Simulation summary

* melt-quenched amorphous SbSe (atomic ratio Sb:Se = 43:57): r2SCAN+rVV10 (remark: a learned potential made the glass; this method failed its lab check; its conductivities tend to be low) thermal conductivity (Allen-Feldman, 600 K) 0.198 W m-1 K-1
* monoclinic Li₂Sb(CO₃)(PO₄) [P2₁/m]: r2SCAN meta-GGA distance to the convex hull 41 meV per atom, energy of cohesion 5.03 eV/atom, mass density 3.10 g/cm^3, ΔHf (incl. SOC) -1.980 eV/atom
* orthorhombic BeGeN₂ [Pna2₁]: r2SCAN meta-GGA αe 0.646, polaron binding energy for electrons 70 meV, electron polaron effective mass 0.41 m_e, hole Fröhlich coupling constant 1.30, polaronic binding energy of a hole 141 meV, h⁺ polaron eff. mass 1.9 m_e
* cubic BaSrAgAu [F4̄3m]: r2SCAN meta-GGA unscreened plasma frequency 4.45 eV, RMS Fermi velocity 5.57 ×10⁵ m/s, ρλ 14.2 ×10⁻¹⁶ Ω m²
* pyrite-type RuSe₂(100) covered by cubic TiRu(100): r2SCAN+rVV10 (remark: this method failed a lab check: work of separation) W_sep 3.17 J/m^2
* trigonal CsCu₃O₂ [P3̄m1], free holes: r2SCAN + spin-orbit coupling thermopower at 900 K for a doping level of 1e+18 cm⁻³ 762 μV/K, thermopower at 900 K for a doping level of 1e+19 cm⁻³ 563 μV/K, thermopower at 900 K for a doping level of 1e+20 cm⁻³ 366 μV/K, thermopower at 900 K for a doping level of 1e+21 cm⁻³ 177 μV/K
* orthorhombic CsCu₂VS₄ [Ama2]: HSE06 hybrid DFT calculated bandgap energy 2.16 eV
* orthorhombic NaNO₂ [Amm2]: DFT (PBEsol) calculated bandgap energy 1.38 eV [measured: NaNO2 (phase not stated): optical gap 3.14 eV (single crystal, 298 K, approximate value, ferroelectric phase, intrinsic absorption edge)]